DFT results

Ag2CuSbSe4 (I-4) | GAM | ΔE<sub>f</sub>: -0.11 eV/atom
Fm-3m Al(111) on P3121 GaPO4(0001) | r²SCAN+rVV10 with HSE06 band edges (remark: this method failed a lab check: a barrier's change between two metals on one substrate) | n-SBH: 1.51 eV | p-SBH: 5.20 eV
AlZn<sub>2</sub>Sr<sub>5</sub> (No. 140) | r2SCAN | ρ × λ (worst axis): 85.8 ×10⁻¹⁶ Ω m² | transport spin polarisation: 22 %
Fm-3m MgO (100)/I4/mmm Ca<sub>4</sub>P<sub>2</sub>O (001), fit 2 | r²SCAN+rVV10 with HSE06 band edges | hole barrier from the film into the substrate: -2.56 eV | electron barrier from the substrate into the film: 2.10 eV